First-principles data

[r2SCAN] hexagonal CoAl6Ge2 [P-62m, hexagonal]: electron-phonon resistivity at 300 K = 14.0 micro-ohm cm
[r2SCAN] BaMgZn [P4/nmm], on the lattice of BaMgAu: electron-phonon resistivity at 300 K = 31.6 micro-ohm cm